First-principles data

monoclinic TiCaKBr6 [#15]
functional: r²SCAN+U+rVV10 shifted to the HSE06 gap
calculated blueshift of the absorption onset from the bandgap: 0.13 eV
energy at which direct absorption first reaches 10 per micrometre: 3.96 eV
direct absorption coefficient at 589 nm: 0.00 per μm
theoretical maximum power conversion efficiency of a 0.5 μm thick solar cell from direct absorption: 2.4 %

rhombohedral AuK2Cs3As2 [#166]
functional: r²SCAN+rVV10 shifted to the HSE06 gap
calculated blueshift of the absorption onset from the bandgap: 0.27 eV
energy at which direct absorption first reaches 10 per micrometre: 2.46 eV
direct absorption coefficient at 589 nm: 4.6 per μm
theoretical maximum power conversion efficiency of a 0.5 μm thick solar cell from direct absorption: 19.0 %

AuScS2 [R-3m]
functional: r²SCAN shifted to the HSE06 gap
calculated blueshift of the absorption onset from the bandgap: 0.96 eV
energy at which direct absorption first reaches 10 per micrometre: 3.30 eV
direct absorption coefficient at 589 nm: 0.00 per μm
theoretical maximum power conversion efficiency of a 0.5 μm thick solar cell from direct absorption: 2.1 %

tetragonal Ga2CuLiTe4 [#82]
functional: r²SCAN+rVV10 shifted to the HSE06 gap
calculated blueshift of the absorption onset from the bandgap: 0.13 eV
energy at which direct absorption first reaches 10 per micrometre: 2.46 eV
direct absorption coefficient at 589 nm: 3.1 per μm
theoretical maximum power conversion efficiency of a 0.5 μm thick solar cell from direct absorption: 22.6 %

KBa2USe5 [Immm]
functional: r²SCAN+rVV10 shifted to the HSE06 gap
calculated blueshift of the absorption onset from the bandgap: 0.13 eV
energy at which direct absorption first reaches 10 per micrometre: 2.25 eV
direct absorption coefficient at 589 nm: 2.5 per μm
theoretical maximum power conversion efficiency of a 0.5 μm thick solar cell from direct absorption: 24.7 %

monoclinic ordered KTe0.5Se1.5 [#14]
functional: r²SCAN+rVV10 shifted to the HSE06 gap
calculated blueshift of the absorption onset from the bandgap: 0.14 eV
energy at which direct absorption first reaches 10 per micrometre: 2.98 eV
direct absorption coefficient at 589 nm: 0.00 per μm
theoretical maximum power conversion efficiency of a 0.5 μm thick solar cell from direct absorption: 8.6 %

orthorhombic AlAuLa2Te5 [#36]
functional: r²SCAN+rVV10 shifted to the HSE06 gap
calculated blueshift of the absorption onset from the bandgap: 0.34 eV
energy at which direct absorption first reaches 10 per micrometre: 1.94 eV
direct absorption coefficient at 589 nm: 15 per μm
theoretical maximum power conversion efficiency of a 0.5 μm thick solar cell from direct absorption: 23.3 %

triclinic Cr2Ti3NbP6O24 [#1]
functional: r²SCAN+U shifted to the HSE06 gap
calculated blueshift of the absorption onset from the bandgap: 0.00 eV
energy at which direct absorption first reaches 10 per micrometre: 1.42 eV
direct absorption coefficient at 589 nm: 0.63 per μm
theoretical maximum power conversion efficiency of a 0.5 μm thick solar cell from direct absorption: 23.4 %

tetragonal AlInCu2S4 [#82]
functional: r²SCAN shifted to the HSE06 gap
calculated blueshift of the absorption onset from the bandgap: 0.05 eV
energy at which direct absorption first reaches 10 per micrometre: 3.13 eV
direct absorption coefficient at 589 nm: 0.72 per μm
theoretical maximum power conversion efficiency of a 0.5 μm thick solar cell from direct absorption: 19.6 %

rhombohedral PuBi3K3S8 [#166]
functional: r²SCAN+rVV10 shifted to the HSE06 gap
calculated blueshift of the absorption onset from the bandgap: 0.04 eV
energy at which direct absorption first reaches 10 per micrometre: 3.68 eV
direct absorption coefficient at 589 nm: 0.50 per μm
theoretical maximum power conversion efficiency of a 0.5 μm thick solar cell from direct absorption: 15.6 %

LaEuAl3O7 [P21]
functional: r²SCAN shifted to the HSE06 gap
calculated blueshift of the absorption onset from the bandgap: 0.68 eV
energy at which direct absorption first reaches 10 per micrometre: 3.05 eV
direct absorption coefficient at 589 nm: 0.00 per μm
theoretical maximum power conversion efficiency of a 0.5 μm thick solar cell from direct absorption: 11.7 %

monoclinic AuAgCs4As2 [#12]
functional: r²SCAN+rVV10 shifted to the HSE06 gap
calculated blueshift of the absorption onset from the bandgap: 0.25 eV
energy at which direct absorption first reaches 10 per micrometre: 2.31 eV
direct absorption coefficient at 589 nm: 6.1 per μm
theoretical maximum power conversion efficiency of a 0.5 μm thick solar cell from direct absorption: 24.8 %

triclinic CoY6Cl10 [#2]
functional: r²SCAN+rVV10 shifted to the HSE06 gap
calculated blueshift of the absorption onset from the bandgap: 0.08 eV
energy at which direct absorption first reaches 10 per micrometre: 1.72 eV
direct absorption coefficient at 589 nm: 18 per μm
theoretical maximum power conversion efficiency of a 0.5 μm thick solar cell from direct absorption: 22.4 %

La4N2SeS2 [C2/m]
functional: r²SCAN+rVV10 shifted to the HSE06 gap
calculated blueshift of the absorption onset from the bandgap: 0.67 eV
energy at which direct absorption first reaches 10 per micrometre: 3.35 eV
direct absorption coefficient at 589 nm: 0.69 per μm
theoretical maximum power conversion efficiency of a 0.5 μm thick solar cell from direct absorption: 17.1 %

monoclinic GaBr [#12]
functional: r²SCAN+rVV10 shifted to the HSE06 gap
calculated blueshift of the absorption onset from the bandgap: 0.30 eV
energy at which direct absorption first reaches 10 per micrometre: 1.49 eV
theoretical maximum power conversion efficiency of a 0.5 μm thick solar cell from direct absorption: 24.1 %

CsHgPdF5 [Imma]
functional: r²SCAN shifted to the HSE06 gap
calculated blueshift of the absorption onset from the bandgap: 1.09 eV
energy at which direct absorption first reaches 10 per micrometre: 5.10 eV
direct absorption coefficient at 589 nm: 0.00 per μm
theoretical maximum power conversion efficiency of a 0.5 μm thick solar cell from direct absorption: 1.6 %

rhombohedral CdPb3Se4 [#166]
functional: r²SCAN+rVV10 shifted to the HSE06 gap
calculated blueshift of the absorption onset from the bandgap: 0.68 eV
energy at which direct absorption first reaches 10 per micrometre: 1.96 eV
direct absorption coefficient at 589 nm: 21 per μm
theoretical maximum power conversion efficiency of a 0.5 μm thick solar cell from direct absorption: 19.0 %

BaLaNiSe3 [Cmcm]
functional: r²SCAN+rVV10 shifted to the HSE06 gap
calculated blueshift of the absorption onset from the bandgap: 0.32 eV
energy at which direct absorption first reaches 10 per micrometre: 1.83 eV
direct absorption coefficient at 589 nm: 5.1 per μm
theoretical maximum power conversion efficiency of a 0.5 μm thick solar cell from direct absorption: 21.9 %

Y3In3PaSe8 [R-3m]
functional: r²SCAN+rVV10 shifted to the HSE06 gap
calculated blueshift of the absorption onset from the bandgap: 0.42 eV
energy at which direct absorption first reaches 10 per micrometre: 3.22 eV
direct absorption coefficient at 589 nm: 0.86 per μm
theoretical maximum power conversion efficiency of a 0.5 μm thick solar cell from direct absorption: 16.5 %

orthorhombic HgCaBaSb2 [#36]
functional: r²SCAN shifted to the HSE06 gap+SOC
calculated blueshift of the absorption onset from the bandgap: 0.23 eV
energy at which direct absorption first reaches 10 per micrometre: 1.77 eV
direct absorption coefficient at 589 nm: 21 per μm
theoretical maximum power conversion efficiency of a 0.5 μm thick solar cell from direct absorption: 11.8 %

tetragonal FeMnCoO4 [#91]
functional: r²SCAN+U shifted to the HSE06 gap
calculated blueshift of the absorption onset from the bandgap: 0.64 eV
energy at which direct absorption first reaches 10 per micrometre: 3.29 eV
direct absorption coefficient at 589 nm: 0.079 per μm
theoretical maximum power conversion efficiency of a 0.5 μm thick solar cell from direct absorption: 11.2 %

NiSb3(PO4)6 [R3]
functional: r²SCAN+U shifted to the HSE06 gap
calculated blueshift of the absorption onset from the bandgap: 0.02 eV
energy at which direct absorption first reaches 10 per micrometre: 2.73 eV
direct absorption coefficient at 589 nm: 0.00 per μm
theoretical maximum power conversion efficiency of a 0.5 μm thick solar cell from direct absorption: 10.8 %

Ra2NpN3 [Cmme]
functional: r²SCAN shifted to the HSE06 gap
calculated blueshift of the absorption onset from the bandgap: 0.14 eV
energy at which direct absorption first reaches 10 per micrometre: 1.62 eV
direct absorption coefficient at 589 nm: 26 per μm
theoretical maximum power conversion efficiency of a 0.5 μm thick solar cell from direct absorption: 28.1 %

hexagonal U3Cu2Se7 [#173]
functional: r²SCAN shifted to the HSE06 gap
calculated blueshift of the absorption onset from the bandgap: 0.11 eV
energy at which direct absorption first reaches 10 per micrometre: 1.32 eV
direct absorption coefficient at 589 nm: 24 per μm
theoretical maximum power conversion efficiency of a 0.5 μm thick solar cell from direct absorption: 26.9 %

triclinic C16H4N2S2F6 [#2]
functional: r²SCAN+rVV10 shifted to the HSE06 gap
calculated blueshift of the absorption onset from the bandgap: 0.05 eV
energy at which direct absorption first reaches 10 per micrometre: 3.00 eV
direct absorption coefficient at 589 nm: 0.00 per μm

triclinic Li6AsS5At [#1]
functional: r²SCAN shifted to the HSE06 gap+SOC
calculated blueshift of the absorption onset from the bandgap: 1.32 eV
energy at which direct absorption first reaches 10 per micrometre: 4.08 eV
direct absorption coefficient at 589 nm: 0.27 per μm
theoretical maximum power conversion efficiency of a 0.5 μm thick solar cell from direct absorption: 6.3 %

monoclinic IrNiZn2O6 [#14]
functional: r²SCAN+U shifted to the HSE06 gap
calculated blueshift of the absorption onset from the bandgap: 0.05 eV
energy at which direct absorption first reaches 10 per micrometre: 1.48 eV
direct absorption coefficient at 589 nm: 56 per μm
theoretical maximum power conversion efficiency of a 0.5 μm thick solar cell from direct absorption: 31.6 %

orthorhombic FrCuCm2S4 [#63]
functional: r²SCAN+rVV10 shifted to the HSE06 gap
calculated blueshift of the absorption onset from the bandgap: 0.74 eV
energy at which direct absorption first reaches 10 per micrometre: 3.11 eV
direct absorption coefficient at 589 nm: 0.51 per μm
theoretical maximum power conversion efficiency of a 0.5 μm thick solar cell from direct absorption: 12.9 %

monoclinic VRaRbS4 [#11]
functional: r²SCAN+rVV10 shifted to the HSE06 gap
calculated blueshift of the absorption onset from the bandgap: 0.15 eV
energy at which direct absorption first reaches 10 per micrometre: 2.93 eV
direct absorption coefficient at 589 nm: 0.00 per μm
theoretical maximum power conversion efficiency of a 0.5 μm thick solar cell from direct absorption: 8.1 %

triclinic Nb3CuRbCl9 [#2]
functional: r²SCAN shifted to the HSE06 gap
calculated blueshift of the absorption onset from the bandgap: 0.03 eV
energy at which direct absorption first reaches 10 per micrometre: 1.66 eV
direct absorption coefficient at 589 nm: 6.2 per μm
theoretical maximum power conversion efficiency of a 0.5 μm thick solar cell from direct absorption: 26.3 %

YAgSnS3 [Pnma]
functional: r²SCAN shifted to the HSE06 gap
calculated blueshift of the absorption onset from the bandgap: 0.32 eV
energy at which direct absorption first reaches 10 per micrometre: 2.51 eV
direct absorption coefficient at 589 nm: 0.62 per μm
theoretical maximum power conversion efficiency of a 0.5 μm thick solar cell from direct absorption: 17.9 %

monoclinic Sn2SeBrCl [#13]
functional: r²SCAN+rVV10 shifted to the HSE06 gap
calculated blueshift of the absorption onset from the bandgap: 0.39 eV
energy at which direct absorption first reaches 10 per micrometre: 2.55 eV
direct absorption coefficient at 589 nm: 2.2 per μm
theoretical maximum power conversion efficiency of a 0.5 μm thick solar cell from direct absorption: 19.9 %